DFT results

Calculations on MnBe3 (space group #65) with GGA-PBE yield a unit cell volume of 71.44 Å³, a number of atoms in the cell of 8 and a volume per atom of 8.930 Å³.